F-43m ZnSe(110) on I-42d AgAlTe2(101) by r2SCAN+rVV10 → work of separation 0.217 J/m^2, shortest interatomic distance across the interface 2.48 Å, dipole potential step across the interface -0.0196 eV
Na7O6Sb (space group R3) by evGW0@r2SCAN → computed band gap 4.45 eV
CuPbRh2 (space group Fm-3m) by SCAN → cell volume per atom 15.1 Å^3/atom
Ti2NiIr (space group Fm-3m) by r²SCAN → Ti 3d PDOS at EF (states/eV/Ti atom) 1.05, Ni 3d PDOS at EF (states/eV/Ni atom) 0.77, Ir 5d PDOS at EF (states/eV/Ir atom) 0.26
C9H7AgN2 (space group P2_1), carbon vacancy (V_C), site 2a at 0.43 0.62 0.99, in equilibrium with the phases into which the crystal would decompose by r2SCAN+rVV10 with HSE06 band edges → formation energy ΔEf with the Fermi level at the center of the bandgap 0.71 eV
AgCuGaInTe4 (space group I-4), hydrogen interstitial (H_i) by HSE → (+/-) CTL above the VBM 0.64 eV, (+/-) CTL below the CBM 0.47 eV
Na3Np2Se6V (space group C2/m) by r²SCAN → neptunium 6d occupation number per atom 2.1, neptunium 5f occupation number per atom 4.1, occupied Np 5f band centre relative to EF -0.96 eV, vanadium 3d occupation number per atom 3.7, occupied V 3d band centre relative to EF -1.23 eV, selenium 4p occupation number per atom 4.8
MgNiO6Si2 (space group C2/c) by r2SCAN+U → rigidity modulus 82.7 GPa, elastic modulus (E) 206 GPa, Poisson ratio 0.24, mass per unit volume 3.89 g/cm^3, B 125 GPa, AU 0.53
LaPd2Zr (space group P4/mmm) by r²SCAN → intraband plasma frequency 4.88 eV, root-mean-square Fermi velocity 4.74 ×10⁵ m/s, bulk resistivity × electron mean free path 10.9 ×10⁻¹⁶ Ω m², smallest principal plasma frequency 3.83 eV, maximum plasma frequency 5.32 eV, product of resistivity and electron mean free path along the most favourable axis 9.42 ×10⁻¹⁶ Ω m²
NbGeTe4 (space group Cmc21) by DFT-LDA → computed band gap 0.00 eV
GeLa2Ru3 (space group R-3m) by r²SCAN → rigidity modulus 32.1 GPa, elastic modulus (E) 89.2 GPa, Poisson ratio 0.39, mass per unit volume 9.59 g/cm^3, B 135 GPa, AU 0.36
CsIn2P3Zn (space group Ama2) by r²SCAN → bulk modulus B0 54 GPa